Computed values

PET-OMat-S (machine-learned potential) predicts that Ge₅S₂Se₂Te (space group R3m) (remark: without LO-TO splitting) has a highest Γ-point phonon frequency of 251 1/cm.
DFT (LDA) predicts that VNi (space group Pm-3m) (remark: doubtful; without LO-TO splitting) has a highest Γ-point phonon frequency of 148 1/cm.
DFT-PBEsol predicts that Cu₃AsTe₂Se₂ (space group C2) (remark: without LO-TO splitting) has a highest Γ-point phonon frequency of 221 1/cm.
DFT-PBEsol gives InPtPd₂ (space group P4/mmm) (remark: without LO-TO splitting) a highest Γ-point phonon frequency of 200 1/cm.